Computed values

Co at the Pd position (CoPd) in BaPdS2 in Cmcm was studied in hybrid DFT (HSE06), where its (0/+) CTL above the VBM equals 0.29 eV and its donor ionization energy (0/+) equals 0.91 eV.
Within r²SCAN with HSE06 band edges, C at the O position (CO) in Nb2P4O15 in P21 (Wyck. 2a, frac. coords. 0.48 0.77 0.72) (remark: further charges may be stable) is found to have a (+/2+) CTL above the VBM of 2.35 eV, a (+/2+) CTL below the CBM of 3.00 eV, a (0/+) CTL above the VBM of 3.58 eV and a donor ionization energy (0/+) of 1.76 eV.
The Hf–vacancy complex (HfIn–VIn) in IGZO in P2/m (chemically ordered alloy) was studied in PBE0 (remark: the host may rearrange around Hf_In–v_In(+1); Hf_In–v_In can rearrange into a lower defect), where its (−/+) CTL above the VBM equals 1.50 eV.
Within hybrid DFT (HSE06), the N vacancy (VN) in thorium nitride fluoride in R-3m is found to have a (2+/3+) CTL above the VBM of 0.99 eV and a (2+/3+) CTL below the CBM of 2.30 eV.
Within r²SCAN with HSE06 band edges, N on O's site in La2SiO4Se in Pbcm (site 8e at 0.45 0.23 0.62) is found to have an acceptor ionization energy (−/0) of 0.63 eV and a (−/0) CTL below the CBM of 3.13 eV.
Within r²SCAN with HSE06 band edges, Al at the Ti position (AlTi) in Cu2MgTiS4 in I-42m is found to have an acceptor ionization energy (−/0) of 0.16 eV and a (−/0) CTL below the CBM of 1.79 eV.
The Si vacancy (VSi) in Ga2SiSe in I-42d was studied in r²SCAN with HSE06 band edges (remark: further charges may be stable), where its (+/2+) CTL above the VBM equals 0.40 eV, its (+/2+) CTL below the CBM equals 1.36 eV, its (0/+) CTL above the VBM equals 0.43 eV, its donor ionization energy (0/+) equals 1.32 eV, its acceptor ionization energy (−/0) equals 0.44 eV and its (−/0) CTL below the CBM equals 1.32 eV.
Within r²SCAN with HSE06 band edges, interstitial H in BaS2O7 in P-1 is found to have a (−/+) CTL above the VBM of 2.90 eV and a (−/+) CTL below the CBM of 4.12 eV.
Within r²SCAN with HSE06 band edges, N vacancy in Ba2Si5N8 in Pmn21 (site 2a at 0 0.8 0.84) is found to have a (+/2+) CTL above the VBM of 0.58 eV, a (+/2+) CTL below the CBM of 3.55 eV, a (0/+) CTL above the VBM of 3.08 eV, a donor ionization energy (0/+) of 1.04 eV, an acceptor ionization energy (−/0) of 3.49 eV and a (−/0) CTL below the CBM of 0.64 eV.
Sn at the Sb position (SnSb) in antimony phosphate in P21/m was studied in hybrid DFT (HSE06), where its (0/+) CTL above the VBM equals 1.75 eV, its donor ionization energy (0/+) equals 3.71 eV, its acceptor ionization energy (−/0) equals 1.99 eV and its (−/0) CTL below the CBM equals 3.47 eV.
O vacancy in BaCa(CO3)2 in P321 (site 6g at 0.19 0.51 0.64) was studied in hybrid DFT (HSE06) (remark: further charges may be stable), where its (+/2+) CTL above the VBM equals 1.78 eV, its (+/2+) CTL below the CBM equals 4.32 eV, its (0/+) CTL above the VBM equals 2.44 eV and its donor ionization energy (0/+) equals 3.66 eV.
A native O interstitial (O_i) in pyrochlore bismuth platinate was studied in DD-RSH-CAM (remark: further charges may be stable), where its (2−/−) CTL above the VBM equals 0.53 eV and its (2−/−) CTL below the CBM equals 1.92 eV.